Calculated properties

Cr2PbRb2O8(0001) surface [R-3m, rhombohedral], terminated by Rb over 3 O, from the bulk band edges by r²SCAN => surface electron affinity 1.92 eV
Cu2Ag2O3(112) surface [I4_1/amd, tetragonal], terminated by a half layer of AgCuO2 over AgCuO, from the bulk band edges by r²SCAN => surface electron affinity 4.58 eV
perovskite YGaO3 [Pnma], (110) surface, ending in O over half a plane of O and Y, from the bulk band edges by r²SCAN => surface electron affinity 2.52 eV
La3SbSe6 [Cmc21], (021) surface, ending in 2 Se over La, from the bulk band edges by HSE => surface electron affinity 4.02 eV
GaNiO3, film, in (001) orientation,, about 9 Å thick ({0001} on the underlying hexagonal axes), with In for the outermost Ga by HSE => electron affinity 3.33 eV
GaInNiF6(11-20) surface [P312, trigonal], terminated by F over F and F, from the bulk band edges by r2SCAN+U => surface electron affinity 3.17 eV
δ-Gd2Si2O7(210) surface [Pnma, orthorhombic], terminated by O over O, from the bulk band edges by HSE => surface electron affinity 1.84 eV
WO3(100) surface [P2_12_12_1, orthorhombic], terminated by W over O, from the bulk band edges by r²SCAN => surface electron affinity 6.43 eV; vs measured: WO3 (P21/c): surface electron affinity 6.4 eV
ordered In0.5Al0.5Se(100) surface [P-1, triclinic], 14.8 Å film by r²SCAN => surface electron affinity 3.75 eV
VMnCuO4(100) surface [Cmcm, orthorhombic], terminated by a half layer of O over CuMnVO2, 2 O and CuMnVO2, from the bulk band edges by r2SCAN+U => surface electron affinity 4.06 eV
CaAl2Si2-type Cd2BaAs2(10-12) surface, terminated by a half layer of Ba over Cd, from the bulk band edges by HSE => surface electron affinity 2.46 eV
SrVO6P(010) surface [P2_1/c, monoclinic], terminated by O over Sr, O and O, from the bulk band edges by HSE => surface electron affinity 3.71 eV
Sr2GeSe2S2(110) surface [Ama2, orthorhombic], terminated by Se over S, from the bulk band edges by r2SCAN+rVV10 => surface electron affinity 3.87 eV
SnHg2Rb2I4(101) surface [I4/mmm, tetragonal], 6.3 Å film by HSE => surface electron affinity 3.36 eV
MnSr2Te2F2(110) surface [P-4m2, tetragonal], terminated by MnF2 over Sr2Te2, from the bulk band edges by r²SCAN => surface electron affinity 4.38 eV
AlNaP2Se6, isolated sheet by rev-vdW-DF2 => electron affinity 4.13 eV
YSrBS4(001) surface [P2_1/m, monoclinic], terminated by Sr over S, from the bulk band edges by HSE => surface electron affinity 1.03 eV
Y2SrO4(130) surface [Cmcm, orthorhombic], terminated by SrO over 2 O, from the bulk band edges by r²SCAN => surface electron affinity 0.97 eV
Ba2GeTe2S2(10-4) surface [P2_1/m, monoclinic], terminated by Ba0.5Te0.5 (out of Ba2GeTe2S2) over a half layer of Ba2GeTe2S2, Ba1.5GeTe1.5S2 (out of Ba2GeTe2S2) and Ba2GeTe2S2, from the bulk band edges by HSE => surface electron affinity 2.12 eV
Hg3Zn2Te5 [I-4m2], (100) surface, 4.5 Å film by GGA-PBEsol => surface electron affinity 3.55 eV
AlInCu2Se3S(01-1) surface [P1, triclinic], terminated by Se over Al, from the bulk band edges by r²SCAN => surface electron affinity 4.41 eV
Co2Sr2O5(010) surface [Cc, monoclinic], terminated by 2 O over O, from the bulk band edges by HSE => surface electron affinity 3.61 eV
InSb2Se(010) surface [P-1, triclinic], 20.9 Å film by MS-PBEl => surface electron affinity 3.94 eV
NdP5 [P21/m], (100) surface, ending in Nd over 3 P, from the bulk band edges by HSE (remark: 4f levels left out) => surface electron affinity 3.60 eV
Sn2CaSrO6(010) surface [Pmn2_1, orthorhombic], terminated by 2 O over Ca, from the bulk band edges by HSE => surface electron affinity 4.08 eV
BeCdSn2P4 [I-4], (101) surface, ending in half a plane of Cd over P, from the bulk band edges by r²SCAN => surface electron affinity 3.80 eV
ordered Hg0.5Cd0.5Te(100) surface [Pmn2_1, orthorhombic], terminated by HgCdTe2 over HgCdTe2, from the bulk band edges by r2SCAN+rVV10 => surface electron affinity 4.86 eV
CuCsBr3(110) surface [C222_1, orthorhombic], terminated by Cs over Br, from the bulk band edges by HSE => surface electron affinity 4.42 eV
Sb2S2Te, isolated sheet, two layers, parallel, S over Sb by GGA-PBEsol => electron affinity 4.78 eV
K3DyAs2S8 [C2/c], (010) surface, ending in K (out of KS2) over half a plane of K, 2 S (out of KS2) and 2 As, from the bulk band edges by r2SCAN+rVV10 (remark: 4f levels left out) => surface electron affinity 2.65 eV
Ca2SrBa3Te6(512) surface [C2/m, monoclinic], terminated by BaSrTe2 (out of Ca2SrBa3Te6) over Ba2SrCaTe4 (out of Ca2SrBa3Te6) and Ca2SrBa3Te6, from the bulk band edges by HSE => surface electron affinity 2.45 eV
Zr3Hf2S7Se3, Ti-for-Hf substitution (Ti_Hf) (next to 2 S and 4 Se) in a sheet, 1 in 4 by GGA-PBEsol (remark: doubtful: it relaxed to a cell whose proportions differ from the given one's by over 8%) => electron affinity 5.37 eV